Calculated properties

SrVO₂(PO₄) (space group #14) | DFT-r2SCAN | CV at 50 K: 25.2 J/(mol K) | CV at 100 K: 64.8 J/(mol K) | CV at 200 K: 120.6 J/(mol K) | CV at 298 K: 153.0 J/(mol K) | CV at 600 K: 197.1 J/(mol K) | CV at 1000 K: 213.3 J/(mol K)